| formula | space group | system | functional | remark | result |
|---|---|---|---|---|---|
| sodium plutonium iodide NaPuI4 | No. 12 | - | r²SCAN+rVV10 | - | electric field gradient V_zz at Na 0.32 ×10²¹ V/m²; Na quadrupolar asymmetry parameter η_Q 0.09; magnitude of C_Q(Na) 0.799 MHz; highest pure quadrupole resonance frequency of sodium 0.400 MHz |
| ordered Ti0.5Zr0.5S1.5Se0.5 | No. 8 | - | r²SCAN+D3(BJ)-ATM | - | volume per atom 21.8 Å³/atom |
| rubidium palladium phosphide Rb2Pd3P2 | No. 5 | - | r²SCAN+rVV10 | - | free-carrier plasma frequency 2.81 eV; r.m.s. Fermi speed 4.18 ×10⁵ m/s; ρλ 28.6 ×10⁻¹⁶ Ω m²; lowest plasma frequency ω_p 0.51 eV; highest plasma frequency ω_p in any direction 3.89 eV; resistivity–mean free path product along the best axis 16.0 ×10⁻¹⁶ Ω m² |
| Li2HgSiS2Se2 | No. 42 | - | mTASK | - | calculated direct band gap 2.523 eV |
| K3Ir(CN)6 | No. 60 | - | r2SCAN | - | theoretical density 2.56 g/cm^3 |
| cobalt nickel selenide CoNi3Se4 | No. 215 | - | r2SCAN | - | average DOS within approximately ±0.2 eV of the Fermi level 0.615 states/eV per atom; near-E_F spin polarization 49.25 %; polycrystalline shear modulus in the Voigt-Reuss-Hill approximation 23.43 GPa; VRH Young's modulus 61.11 GPa; elastic tensor component C11 88.27 GPa; elastic tensor component C12 33.87 GPa |
| CsVOBrCl3 | No. 1 | - | LDA | - | calculated E_g 0.78 eV |
| intermetallic Ca2Au2Zn3 | No. 12 | - | r2SCAN | - | volume per atom 20.2 Å³/atom |
| RbPuO3(SeO3) | No. 1 | - | r2SCAN | - | calculated minimum direct band gap 1.94 eV; calculated SOC-corrected band gap 1.46 eV |
| intermetallic Ni3Sn4 | No. 12 | strained +4.5% in shear between [001] and [010] | r2SCAN | - | average DOS within approximately ±0.2 eV of the Fermi level 0.387 states/eV per atom; strain energy E_s 6.937 meV/atom; shearing stress 2.801 GPa |
| strontium rhodium antimonide Sr2Rh3Sb2 | No. 12 | - | r2SCAN | - | 400–700 nm absorption cross section per volume of a sphere in water in the small-particle limit 21 μm²/μm³; 700–1350 nm absorption cross section per volume of a sphere in water in the small-particle limit 6.6 μm²/μm³ |
| distorted trirutile CrTa2O6 | - | - | r²SCAN+U | - | effective mass of electrons 1.50 mₑ |
| AgFe2Br6Cl2 | P-1 | - | r²SCAN+U+rVV10 | - | magnitude of C_Q(Cl) 20.1 MHz; highest pure quadrupole resonance frequency of chlorine 10.1 MHz |
| Ba2SiSe4 | No. 11 | fluorine substitutional on selenium, Wyck. 4f, x/a = 0.01, y/b = 0.51, z/c = 0.28 | r²SCAN+rVV10 with HSE06 band edges | - | ε(+1/−1) − E_v 2.19 eV; E_c − ε(+1/−1) 1.06 eV |
| Y4BBr6 | Pbam | - | r²SCAN+rVV10 | - | number of electrons in occupied 4d states per Y atom 1.8; centre of gravity of the occupied Y 4d states with respect to the Fermi energy -3.36 eV; number of electrons in occupied 2p states per B atom 2.7; centre of gravity of the occupied B 2p states with respect to the Fermi energy -1.41 eV; number of electrons in occupied 4p states per Br atom 5.3; centre of gravity of the occupied Br 4p states with respect to the Fermi energy -5.07 eV |
| trigonal lithium hexafluorozirconate | - | - | r²SCAN+rVV10 | the highest of several in any direction | zone-centre longitudinal optic mode frequency 643 cm⁻¹ |
| Ca4BiPO | No. 107 | (100) face, top layer Ca4BiPO, then Ca4BiPO | r2SCAN | - | direction-averaged surface stress (tensile positive) 0.5 N/m |
| zinc beryllium sulfide Zn4BeS5 | No. 119 | - | r2SCAN | - | mass-specific heat capacity at 300 K 0.510 J/g·K |
| CaGeN2(110)/Ga2Te5(100) | - | - | r²SCAN+rVV10 with HSE06 band edges | - | E_v(CaGeN2) - E_v(Ga2Te5) 0.255 eV; E_c(CaGeN2) - E_c(Ga2Te5) 2.77 eV |
| barium gallium oxide Ba3Ga2O6 | No. 139 | hole carriers | r²SCAN with spin–orbit coupling | - | maximum power factor per unit relaxation time (PF/τ) at 300 K 8.5 ×10¹⁰ W/(m K² s); maximum power factor per unit relaxation time (PF/τ) at 600 K 22 ×10¹⁰ W/(m K² s); maximum power factor per unit relaxation time (PF/τ) at 900 K 39 ×10¹⁰ W/(m K² s) |
| brannerite-type manganese metavanadate | - | (001) face, top layer O, then V, from the bulk band edges | HSE06 | - | surface ionization energy 6.33 eV |
| silver copper rhodium oxide AgCuRh2O4 | No. 164 | - | r²SCAN+U | - | highest Γ-point phonon frequency without LO–TO splitting 688 cm⁻¹; fraction of the total IR intensity in the strongest line 51 %; IR intensity of the strongest mode 2007 km/mol per formula unit; total IR intensity per unit volume 41.73 km/mol per Å³; frequency of the most intense IR-active mode 542 cm⁻¹ |
| calcium iridium palladium silicide Ca2IrPd3Si4 | No. 115 | - | r2SCAN | - | free-carrier plasma frequency 4.76 eV; r.m.s. Fermi speed 6.48 ×10⁵ m/s; ρλ 14.5 ×10⁻¹⁶ Ω m²; lowest plasma frequency ω_p 3.06 eV; highest plasma frequency ω_p in any direction 5.42 eV; resistivity–mean free path product along the best axis 10.9 ×10⁻¹⁶ Ω m² |
| barium aluminum germanide BaAl2Ge2 | No. 139 | - | r2SCAN | - | plasma energy ħω_p along a 2.2 eV; plasma energy along the c axis 1.9 eV |